Computed values

We ran Boltzmann equation in the hybrid HSE06 on VMg2F6 (#136) and found that its share of the lattice thermal conductivity that is tunnelling between modes at 300 K by the Boltzmann equation in HSE06 is 5.02 % and its mean width of the phonons, as a share of their frequency, at 300 K by the Boltzmann equation in HSE06 is 1.29 %.
When ilmenite-type calcium stannate is calculated with Boltzmann equation in the hybrid HSE06, the share of the lattice thermal conductivity that is tunnelling between modes at 300 K by the Boltzmann equation in HSE06 is 2.39 %, the ratio of the lattice thermal conductivity in HSE06 at 300 K in the best direction to that in the worst is 1.5, the lattice thermal conductivity in HSE06 at 300 K in the worst direction is 9.15 W/(m K), the mean width of the phonons, as a share of their frequency, in HSE06 at 300 K is 1.5 % and the mean lattice thermal conductivity at 300 K by the Boltzmann equation in HSE06 is 11.97 W/(m K). Measurements on CaSnO3 (Pnma) find a thermal conductivity of 0.03 W/(cm K), or 3 W/(m K) (ceramic, 337.4 K, sample density 5.08 g/cm3, water absorption 0.57%, longitudinal heat flow).
We ran Boltzmann equation in the hybrid HSE06 on NiWO4 (P2/c) and found that its share of the lattice thermal conductivity that is tunnelling between modes at 300 K by the Boltzmann equation in HSE06 is 3.89 % and its mean width of the phonons, as a share of their frequency, at 300 K by the Boltzmann equation in HSE06 is 1.76 %.
We ran Boltzmann equation in the hybrid HSE06 on famatinite Ga3InAs4 and found that its share of the lattice thermal conductivity that is tunnelling between modes at 300 K by the Boltzmann equation in HSE06 is 0.63 %, its ratio of the best direction's lattice thermal conductivity to the worst's at 300 K by the Boltzmann equation in HSE06 is 1.07, its lattice thermal conductivity in its worst direction at 300 K by the Boltzmann equation in HSE06 is 21.97 W/(m K), its mean width of the phonons, as a share of their frequency, at 300 K by the Boltzmann equation in HSE06 is 0.60 % and its mean lattice thermal conductivity in HSE06 at 300 K is 23.0 W/(m K).
We ran Boltzmann equation in the hybrid HSE06 on ZnMg3S4 (#215) and found that its share of the lattice thermal conductivity that is tunnelling between modes at 300 K by the Boltzmann equation in HSE06 is 1.52 %, its ratio of the best direction's lattice thermal conductivity to the worst's at 300 K by the Boltzmann equation in HSE06 is 1.00, its lattice thermal conductivity in HSE06 at 300 K in the worst direction is 17.8 W/(m K), its mean width of the phonons, as a share of their frequency, at 300 K by the Boltzmann equation in HSE06 is 0.77 % and its mean lattice thermal conductivity at 300 K by the Boltzmann equation in HSE06 is 17.81 W/(m K).